Calculated properties

compound	space group	theory	volume of the unit cell [Å³]	number of formula units Z
Sc4RhBi	P21/m	r2SCAN meta-GGA	267.6	2